First-principles data

According to r2SCAN+rVV10, Sn5S7 in P-3m1 (-0.8% biaxial strain in the (0001) plane) has a strain perpendicular to the (0001) plane of 0.871 %.
At the DFT-r2SCAN level, 312 MAX phase Ti3C2Ge (+1.6% biaxial strain in the (0001) plane) shows a strain perpendicular to the (0001) plane of -0.856 %.